Simulation summary

r2SCAN+rVV10 with HSE06 band edges run on Sr3As4 [Fdd2], Ge on As's site, site 16b at 0.09 0.5 0.0, in the growth that favours it most finished: formation energy with Fermi level at valence band top (charge +1) = 0.88 eV, formation energy with Fermi level at valence band top (charge 0) = 0.98 eV, formation energy with Fermi level at valence band top (charge -1) = 1.59 eV
r2SCAN with spin–orbit coupling run on ZrP2Se6 [R3] finished: undoped Seebeck coefficient (a, 900 K) = 86 μV/K, undoped Seebeck coefficient (c, 900 K) = -193 μV/K
r2SCAN+rVV10 run on Ra3SrTe4 [Cmmm, #65] finished: mean Bader charge (Ra) = 1.44 e, mean Bader charge (Sr) = 1.52 e, mean Bader charge (Te) = -1.46 e
HSE06 with spin–orbit coupling run on AgZnGaS3 [Cm], electrons finished: highest power factor over relaxation time (300 K) = 1.8 ×10¹⁰ W/(m K² s), highest power factor over relaxation time (600 K) = 5.0 ×10¹⁰ W/(m K² s), highest power factor over relaxation time (900 K) = 9.0 ×10¹⁰ W/(m K² s)
HSE06 hybrid DFT run on Rb4MnBr7 [C2/m] finished: sizes of the largest moments within atomic spheres (Mn) = 3.98 μB
r2SCAN meta-GGA run on AgErS2 [R-3m, #166], on the lattice of KErS2 (remark: doubtful: the cell isn't fully relaxed) finished: density of states within about 0.2 eV of the Fermi level = 1.146 states/eV per atom, mean Fermi velocity = 0.563 10⁵ m/s, spin polarisation near the Fermi level = -98.57 %, largest spin moment on one atom = 2.772 μB
r2SCAN meta-GGA run on NbW2Mo [F-43m, #216] finished: reflectance (450 nm) = 55 %, reflectance (550 nm) = 54 %, reflectance (633 nm) = 58 %, reflectance (650 nm) = 61 %
r2SCAN meta-GGA run on Ir2ZnSn [I4/mmm, #139] finished: interband ε2 (0.5 eV) = 22, interband ε2 (0.75 eV) = 19, interband ε2 (1 eV) = 13, interband ε2 (1.25 eV) = 10, interband ε2 (1.5 eV) = 10, interband ε2 (2 eV) = 12
r2SCAN meta-GGA run on SrZnCdF6 [P312, #149], +2% biaxial strain in the (0001) plane finished: strain normal to the (0001) plane = -3.275 %
r2SCAN meta-GGA run on HfPt5P [P4/mmm] finished: states at Fermi level with spin-orbit coupling = 0.40 per eV per atom, cohesive energy with spin-orbit coupling = 5.84 eV/atom
EAM (force field) run on CoCuAl [Imma, #74] finished: volume = 13.7 Å³/atom
r2SCAN+rVV10 run on Hg2GeTe4 [I-4, #82] finished: bulk modulus = 33 GPa
r2SCAN meta-GGA run on Ni6InPb [P4/mmm] (remark: the magnetic order is undecided) finished: net moment = 0.00 μB/atom
SevenNet-0 (machine-learned potential) run on NbTaC [P21/m, #11] finished: shear modulus (Hill average) = 67.42 GPa, Young's modulus (Hill average) = 184.5 GPa, Poisson's ratio (Hill average) = 0.368, longitudinal speed of sound in a polycrystal = 5.386 km/s, transverse speed of sound in a polycrystal = 2.459 km/s, elastic Debye temperature = 340.8 K
r2SCAN meta-GGA run on Pr3P2Se [P-3m1, #164] finished: energy of formation = -1.96 eV/atom
r2SCAN meta-GGA run on ordered CuSiAs1.5P0.5 [C2, #5] finished: mean Bader charge (Cu) = 0.26 e, mean Bader charge (Si) = 1.34 e, mean Bader charge (As) = -0.68 e, mean Bader charge (P) = -1.17 e